Calculated properties

ErFMoO<sub>4</sub> in P2<sub>1</sub>/c, Zr incorporated on the Er sublattice, in the growth that favours it most | r²SCAN with HSE06 band edges (remark: further charges may be stable) | defect formation enthalpy with the Fermi energy at midgap -0.39 eV
Ag<sub>2</sub>BeGeSe<sub>4</sub> in I-4, Li incorporated on the Be sublattice, in the growth that favours it most | r²SCAN with HSE06 band edges | defect formation enthalpy with the Fermi energy at midgap 0.18 eV
Sc3In3ZrSe8 in R-3m, Se vacancy, site 18h at 0.17 0.83 0.57, in the growth that favours it most | r²SCAN+rVV10 with HSE06 band edges (remark: further charges may be stable) | defect formation enthalpy with the Fermi energy at midgap 2.27 eV
AsGePZn in Cc, Al incorporated on the Zn sublattice, in the growth that favours it most | r²SCAN with HSE06 band edges | defect formation enthalpy with the Fermi energy at midgap 0.59 eV
C<sub>3</sub>N<sub>6</sub>Sc<sub>2</sub> in R-3c, Cu at an interstitial site, in the growth that favours it most | r²SCAN with HSE06 band edges | defect formation enthalpy with the Fermi energy at midgap 1.20 eV
Ba2CaAl2As4 in C2/m, Ba vacancy, in the growth that favours it most | r²SCAN+rVV10 with HSE06 band edges | defect formation enthalpy with the Fermi energy at midgap 1.17 eV
wurtzite GaN in P63mc, Sr on Ga's site, in the growth that favours it most | r²SCAN with HSE06 band edges (remark: further charges may be stable) | defect formation enthalpy with the Fermi energy at midgap 3.82 eV
Ba<sub>2</sub>N<sub>8</sub>Si<sub>5</sub> in Pmn2<sub>1</sub>, S incorporated on the N sublattice, site 2a at 0 0.8 0.84, in the growth that favours it most | r²SCAN with HSE06 band edges (remark: further charges may be stable) | defect formation enthalpy with the Fermi energy at midgap 3.85 eV